DFT results

I4/mmm MoSi2(110) on F-43m ZnSe(110) | r²SCAN+rVV10 with HSE06 band edges (remark: this method failed a lab check: a barrier's change between two metals on one substrate) | n-type Schottky barrier: 0.97 eV | p-type Schottky barrier: 1.38 eV
film of Ni(111) on LaAlO3(11−20) | r²SCAN+rVV10 with HSE06 band edges | n-type Schottky barrier: 1.60 eV
HfSiS(001) (P4/nmm) contact to ZnGeO3(0001) (R-3) | r²SCAN+rVV10 with HSE06 band edges (remark: this method failed a lab check: a barrier's change between two metals on one substrate) | n-type Schottky barrier: 2.23 eV | p-type Schottky barrier: 2.23 eV
Pa-3 CuS2(110) on P42/mnm SnO2(100) | r²SCAN+rVV10 with HSE06 band edges (remark: this method failed a lab check: a barrier's change between two metals on one substrate) | n-type Schottky barrier: -0.13 eV | p-type Schottky barrier: 2.98 eV
film of Pd(111) on CaTiO3(001) | r²SCAN+rVV10 with HSE06 band edges | n-type Schottky barrier: 0.842 eV
Cmcm ZrSi(010) on Pnma GeS(100) | r²SCAN+rVV10 with HSE06 band edges (remark: this method failed a lab check: a barrier's change between two metals on one substrate) | n-type Schottky barrier: 1.00 eV | p-type Schottky barrier: 0.69 eV
ScAs/AlGaAs2(001) metal-semiconductor junction | r²SCAN with HSE06 band edges (remark: this method failed a lab check: a barrier's change between two contacts on one III–V crystal; this method failed a lab check: a barrier's change between two nitrides or other such compounds on Si or Ge) | n-type Schottky barrier: 1.32 eV | p-type Schottky barrier: 0.420 eV
AuSn4(110) (Ccce) contact to BeTe(110) (F-43m) | r²SCAN+rVV10 with HSE06 band edges (remark: this method failed a lab check: a barrier's change between two metals on one substrate) | n-type Schottky barrier: 1.53 eV | p-type Schottky barrier: 0.857 eV